Crystal  Theory  Result
monoclinic Cu2GeSe3(010) with a hexagonal Ti3AlC2(0001) overlayer  r2SCAN+rVV10  minimum interfacial distance 2.48 Å; interface dipole potential 0.18 eV
cubic GaAs(100) with a cubic Co(100) overlayer  r2SCAN+rVV10  minimum interfacial distance 2.31 Å; interface dipole potential -1.31 eV
SiO2(001) [P41212] with a hexagonal Ti2AlN(0001) overlayer  r2SCAN+rVV10  minimum interfacial distance 2.02 Å
trigonal Ge2As2Te5(0001) with a SiO2(110) [I-42d] overlayer  r2SCAN+rVV10  minimum interfacial distance 2.39 Å